| compound | space group | theory | result |
|---|---|---|---|
| Ga2Li3 | No. 166 | r²SCAN | phonon resistivity ρph perpendicular to c at T = 300 K 11.31 micro-ohm cm; ρc (phonon-limited, 300 K) 15.34 micro-ohm cm; λep 0.368; electron mean free path at 300 K 12.84 nm |
| SrTiN2 | P4/nmm | PET-OMAD | isochoric thermal pressure coefficient γV (ML potential, 300 K) 2.39 MPa/K |
| Hg3O2Cl2 | No. 14 | HSE | calculated minimum vertical gap between the valence and conduction bands 1.33 eV |
| AgYS2 | No. 62 | r2SCAN+rVV10 | ΔHf -1.57 eV per atom |